Simulation summary

At the LAK level, Mn5Ni (space group No. 38) (+3% uniaxial deformation along [010]) shows a density of electronic states g(E) within roughly 0.2 eV on either side of the Fermi level of 1.234 states/eV per atom. According to rev-vdW-DF2, Ni3Sn (space group No. 139) (under biaxial strain of -3% in the (110) plane) has a density of electronic states g(E) within roughly 0.2 eV on either side of the Fermi level of 0.636 states/eV per atom and an average band velocity magnitude at E_F of 4.213 10⁵ m/s.